Simulation summary

[r2SCAN+rVV10 with HSE06 band edges] tetragonal Nb₄N₅(100)/rhombohedral Bi₂Se₃(0001) interface (remark: this method failed a lab check: a barrier's change between two metals on one substrate): p-type SBH = 0.67 eV
[r2SCAN with HSE06 band edges] HfSiO₄ covered by Mo₃Ta (remark: a learned potential made the glass; doubtful): p-type SBH = 4.562 eV
[r2SCAN with HSE06 band edges] SiO₂ covered by Zr (remark: a learned potential made the glass; doubtful): p-type SBH = 5.54 eV
[r2SCAN with HSE06 band edges] HfO₂ covered by largely disordered Al₃Ti, with 7 O/nm² at the interface (remark: a learned potential made the glass; doubtful): p-type SBH = 4.40 eV
[r2SCAN with HSE06 band edges] HfSiO₄ covered by crystalline Mo₃HfN₄, with 2 O/nm² at the interface (remark: a learned potential made the glass; doubtful): p-type SBH = 3.918 eV